{"compound": "ReMoV2", "space_group": "Fm-3m", "method": "r2SCAN", "mean atomic volume [A^3/atom]": 14.0}
{"compound": "bixbyite-type In2O3 (110) with an Al (001) overlayer", "method": "r2SCAN+rVV10", "interface spacing [Å]": 1.85}
{"compound": "Ta3Fe20B6", "space_group": "Fm-3m", "method": "r2SCAN", "density of states at the Fermi level with spin-orbit coupling [per eV per atom]": 0.52, "cohesive energy with SOC [eV/atom]": 5.42}
{"compound": "SnTi2S3Se3", "space_group": "P3m1", "system": "-1.5% uniaxial strain along [1-100]", "method": "r2SCAN+rVV10", "average DOS within approximately ±0.2 eV of the Fermi level [states/eV per atom]": 0.136, "strain energy per atom [meV per atom]": 2.034, "axial stress under uniaxial loading (tensile positive) [GPa]": -1.900}
{"compound": "sinoite (disilicon dinitride oxide)", "system": "(010) surface, terminated by 2 N, with 2 Si beneath, from the bulk band edges", "method": "r2SCAN", "surface EA [eV]": 1.57}
{"compound": "LiBC4N4 (lithium tetracyanoborate)", "space_group": "P-43m", "method": "r2SCAN", "compression modulus [GPa]": 30}
{"compound": "Ni9Co7", "space_group": "Pm-3m", "method": "r2SCAN", "calculated bandgap [eV]": 0.00}
{"compound": "NiBaGe3", "space_group": "I4mm", "method": "r2SCAN", "average DOS within approximately ±0.2 eV of the Fermi level [states/eV per atom]": 0.350}